{"formula": "Au₂CdS₄Sn", "sg": "#121", "xc": "PBEsol+D3(BJ)", "volume of the conventional unit cell [Å³]": 368.4, "number of atoms in the cell": 16, "volume per atom [Å³]": 23.03}
{"formula": "AlBaIr", "sg": "#129", "xc": "r²SCAN+rVV10", "conventional cell volume (6 atoms) [Å³]": 149.0}
{"formula": "PuS₂Tl", "sg": "#166", "xc": "r²SCAN+rVV10", "cell volume V (hexagonal axes, Z = 3) [Å³]": 323.3, "volume per atom [Å³]": 26.94}
{"formula": "Co₂Cu₅", "sg": "#71", "xc": "EAM (force field)", "unit cell volume (14 atoms) [Å³]": 162.7}
{"formula": "CaNi₅SrZn₅", "sg": "#35", "xc": "PBE", "unit cell volume (24 atoms) [Å³]": 384.4}
{"formula": "As₅Ga₆P", "sg": "#156", "xc": "PBEsol", "volume of the unit cell [Å³]": 266.6, "number of atoms in the cell": 12}
{"formula": "Be2SiO4", "sg": "R-3", "xc": "SCAN", "unit cell volume (hexagonal axes) [Å³]": 1104, "number of atoms in the cell": 126}
{"formula": "GeKTe₃", "sg": "#2", "xc": "r²SCAN+rVV10", "unit cell volume (Z = 2) [Å³]": 354.8}
{"formula": "wurtzite MgO", "sg": "P63mc", "xc": "PET-MAD-S 1.6 (machine-learned potential)", "unit-cell volume (4 atoms) [Å³]": 47.17}
{"formula": "AlNb₃", "sg": "#71", "xc": "MS1", "volume of the conventional unit cell [Å³]": 140.0, "number of formula units Z": 2, "volume per atom [Å³]": 17.50}
{"formula": "AlNaO₂", "sg": "#194", "xc": "r²SCAN", "unit cell volume [Å³]": 75.20, "number of atoms in the cell": 8}
{"formula": "anti-Ruddlesden-Popper Ca4Sb2O", "sg": "I4/mmm", "xc": "r²SCAN+rVV10", "unit-cell volume (14 atoms) [Å³]": 353.2}
{"formula": "InMg₂NaSe₄", "sg": "#8", "xc": "PBEsol", "cell volume [Å³]": 443.3, "number of atoms in the cell": 16}
{"formula": "In3GaN4", "sg": "P-43m", "xc": "PBE+D3", "unit cell volume [Å³]": 120.1, "number of atoms in the cell": 8, "volume per atom [Å³]": 15.01}
{"formula": "Br₂LiRb", "sg": "#129", "xc": "WC", "volume of the unit cell [Å³]": 243.3, "number of formula units Z": 2}
{"formula": "Ag₂Cs₃KP₂", "sg": "#6", "xc": "PBEsol", "volume of the conventional unit cell (8 atoms) [Å³]": 255.7}